First-principles data

Compound; Symmetry; Functional; Result
HfNiPtPd; Pmmm; PBEsol; unit cell volume (4 atoms) 58.68 Å³
YC3; Cmcm, no. 63; r2SCAN; "unit-cell volume 185.4 Å³; number of formula units Z 4"
Li3Cr2UTe6; C2/m, no. 12; r2SCAN+rVV10; "unit cell volume 606.0 Å³; number of atoms in the cell 24"
body-centered cubic gold; -; r2SCAN; "cell volume V 35.19 Å³; number of atoms in the cell 2"
barium silicofluoride; Fm-3m, no. 225; PBE0; "unit-cell volume (Z = 4) 629.1 Å³; volume per atom 19.66 Å³"
Ti3InC2 MAX phase; -; r2SCAN; "unit cell volume 160.7 Å³; number of formula units Z 2"
RbGaGeBrCl5; P1, no. 1; PBEsol; "unit-cell volume 273.0 Å³; number of atoms in the cell 9"
PdRuOs4; Cmme; PBE; volume of the conventional unit cell (Z = 4) 356.8 Å³
FePdSbO5; P-1; r2SCAN+U+rVV10; cell volume V (Z = 4) 361.3 Å³
Zr6RuTe2; P-62m, no. 189; r2SCAN+rVV10; "conventional cell volume (9 atoms) 193.3 Å³; volume per atom 21.48 Å³"
B13Si2; R-3m, no. 166; RPBE; unit-cell volume (hexagonal axes, 45 atoms) 414.3 Å³
V2Ti2O7; P-1, no. 2; r2SCAN; unit cell volume (Z = 1) 132.2 Å³
Eu3In; P63/mmc; r2SCAN+rVV10; unit cell volume (Z = 2) 259.0 Å³
ScNbIr6B; F-43m, no. 216; PBE; "volume of the conventional unit cell 519.5 Å³; number of formula units Z 4"
IrAuIn2; Fm-3m, no. 225; PBEsol+SOC; unit cell volume (16 atoms) 285.4 Å³
HfTa2Sn3; P2_12_12_1, no. 19; r2SCAN; unit-cell volume (24 atoms) 496.3 Å³